Simulation summary

orthorhombic La3 Si4 (space group Immm) / r2SCAN / Re(ε) at 633 nm 1.1 / ε2 at 633 nm 16